According to r²SCAN, Al₄BeSc₅ (space group #123) has a principal component of the electric field gradient at the beryllium site of 0.19 ×10²¹ V/m², an EFG asymmetry parameter η at the Be site of 0.00, an absolute value of the nuclear quadrupole coupling constant of beryllium of 0.240 MHz and a frequency of the uppermost Be NQR line of 0.120 MHz.